| crystal | symmetry | system | functional | result |
|---|---|---|---|---|
| Ba3GeO | Pnma | - | r²SCAN | formation enthalpy -1.5 eV/atom |
| KTl2CeBr6 | P2_1/c | - | r2SCAN+U | saturation magnetization 0.031 T |
| anti-K2NiF4-type Sr4P2O | - | (001) face, terminated by Sr over P | r2SCAN+rVV10 | vertical relaxation of surface strontium (negative towards the centre of the slab) -0.05 Å |
| CsRbLi2S2 | P4mm | - | r²SCAN | formation enthalpy -1.4 eV/atom |
| SrPtSn | C2/m | - | r²SCAN | unscreened Drude plasma energy 3.64 eV; minimum unscreened ħω_p over polarizations 2.37 eV; lowest plasmon energy 11.54 eV; localized surface plasmon resonance quality factor −ε1/ε2 at 633 nm 0.26; solar energy absorption of an opaque layer 47 %; visible light transmittance of a 10 nm film 38 % |
| AuSbO2 | P21/m | - | GGA-PBEsol | aggregate shear-wave velocity VS 1.294 km/s; θD from elastic constants 172.7 K |
| GaAs/AlAs1−xPx (x = 0.3125) heterojunction, strained to GaAs (001) | - | - | HSE06 + SOC | electron barrier from the first layer into the second layer -0.0622 eV; hole barrier from the first layer into the second layer 0.688 eV; calculated Eg(first layer) 1.30 eV; calculated Eg(second layer) 1.93 eV |
| LiAgNpO5 | C2/c | - | HSE | max abs(m) in Ag atomic spheres 0.41 μ_B; max abs(m) in O atomic spheres 0.19 μ_B |